{"formula": "RuW2B2", "sg": "Immm, #71", "xc": "r2SCAN", "Drude plasma frequency [eV]": 4.54, "Fermi velocity vF (rms) [×10⁵ m/s]": 4.93, "bulk resistivity × electron mean free path [×10⁻¹⁶ Ω m²]": 12.6, "lowest free-carrier plasma energy [eV]": 3.32, "maximum Drude plasma frequency [eV]": 5.20, "resistivity–mean free path product along the best axis [×10⁻¹⁶ Ω m²]": 10.4}
{"formula": "InBaGe2S6", "sg": "C2/c, #15", "xc": "r²SCAN+rVV10", "Drude plasma frequency [eV]": 2.19, "Fermi velocity vF (rms) [×10⁵ m/s]": 5.75, "bulk resistivity × electron mean free path [×10⁻¹⁶ Ω m²]": 60.6, "lowest free-carrier plasma energy [eV]": 0.59, "maximum Drude plasma frequency [eV]": 3.69, "resistivity–mean free path product along the best axis [×10⁻¹⁶ Ω m²]": 21.8}
{"formula": "NiMg5Y", "sg": "Cmcm, #63", "xc": "r2SCAN", "Drude plasma frequency [eV]": 4.11, "Fermi velocity vF (rms) [×10⁵ m/s]": 5.42, "bulk resistivity × electron mean free path [×10⁻¹⁶ Ω m²]": 16.9, "lowest free-carrier plasma energy [eV]": 3.22, "maximum Drude plasma frequency [eV]": 4.84, "resistivity–mean free path product along the best axis [×10⁻¹⁶ Ω m²]": 12.6}
{"formula": "CuPt2Ca4", "sg": "R-3m, #166", "xc": "r2SCAN", "Drude plasma frequency [eV]": 3.40, "Fermi velocity vF (rms) [×10⁵ m/s]": 5.22, "bulk resistivity × electron mean free path [×10⁻¹⁶ Ω m²]": 23.0, "lowest free-carrier plasma energy [eV]": 3.26, "maximum Drude plasma frequency [eV]": 3.47, "resistivity–mean free path product along the best axis [×10⁻¹⁶ Ω m²]": 21.9}
{"formula": "Rh2NiMg6", "sg": "P42/mnm, #136", "xc": "r2SCAN", "Drude plasma frequency [eV]": 4.64, "Fermi velocity vF (rms) [×10⁵ m/s]": 5.31, "bulk resistivity × electron mean free path [×10⁻¹⁶ Ω m²]": 13.2, "lowest free-carrier plasma energy [eV]": 4.56, "maximum Drude plasma frequency [eV]": 4.68, "resistivity–mean free path product along the best axis [×10⁻¹⁶ Ω m²]": 13.0}
{"formula": "Sc2Ir5GaB2", "sg": "P4/mbm", "xc": "r2SCAN", "Drude plasma frequency [eV]": 1.67, "Fermi velocity vF (rms) [×10⁵ m/s]": 3.51, "bulk resistivity × electron mean free path [×10⁻¹⁶ Ω m²]": 73.2, "lowest free-carrier plasma energy [eV]": 0.71, "maximum Drude plasma frequency [eV]": 2.71, "resistivity–mean free path product along the best axis [×10⁻¹⁶ Ω m²]": 31.0}
{"formula": "Sc3RuGa2", "sg": "P4/mmm", "xc": "r2SCAN", "Drude plasma frequency [eV]": 3.87, "Fermi velocity vF (rms) [×10⁵ m/s]": 4.90, "bulk resistivity × electron mean free path [×10⁻¹⁶ Ω m²]": 18.4, "lowest free-carrier plasma energy [eV]": 3.83, "maximum Drude plasma frequency [eV]": 3.89, "resistivity–mean free path product along the best axis [×10⁻¹⁶ Ω m²]": 18.2}
{"formula": "Sn7Co2Y3", "sg": "Cmmm, #65", "xc": "r2SCAN", "Drude plasma frequency [eV]": 3.37, "Fermi velocity vF (rms) [×10⁵ m/s]": 4.32, "bulk resistivity × electron mean free path [×10⁻¹⁶ Ω m²]": 19.8, "lowest free-carrier plasma energy [eV]": 2.08, "maximum Drude plasma frequency [eV]": 3.99, "resistivity–mean free path product along the best axis [×10⁻¹⁶ Ω m²]": 14.3}